{"formula": "C₁₀H₁₈N₈NiO₂", "sg": "#2", "xc": "r2SCAN+rVV10", "nearest-neighbour N–H distance [angstrom]": 1.01, "nearest-neighbour C–H distance [angstrom]": 1.09, "nearest-neighbour O–N distance [angstrom]": 1.24, "nearest-neighbour spacing d(N–N) [angstrom]": 1.30, "nearest-neighbour C–N distance [angstrom]": 1.32, "nearest-neighbour Ni–N distance [angstrom]": 1.84}
{"formula": "Nb4 S8 Sb1", "sg": "#51", "xc": "r2SCAN+rVV10", "volume per atom [A^3/atom]": 20.4}
{"formula": "InTe2", "sg": "Pnnm", "case": "(140) surface", "xc": "r2SCAN+rVV10", "remark": "perhaps lowered by a distortion", "surface energy per unit area [J/m²]": 0.28}
{"formula": "Ba(AsF6)F", "sg": "P-1", "case": "holes", "xc": "r2SCAN with spin–orbit coupling", "thermoelectric power (TEP) at 300 K with doping of 1e+18 per cubic centimetre [μV/K]": 714, "thermoelectric power (TEP) at 300 K with doping of 1e+19 per cubic centimetre [μV/K]": 516, "thermoelectric power (TEP) at 300 K with doping of 1e+20 per cubic centimetre [μV/K]": 316, "thermoelectric power (TEP) at 300 K with doping of 1e+21 per cubic centimetre [μV/K]": 101}